amorphous Al45W32Hf23 oxide | r²SCAN (remark: a learned potential made the glass) | static k value: 10.167
a-In–Te–Se–S (20 at.% In, 14 at.% Te, 46 at.% Se and 20 at.% S) | r²SCAN (remark: a learned potential made the glass) | static k value: 18.747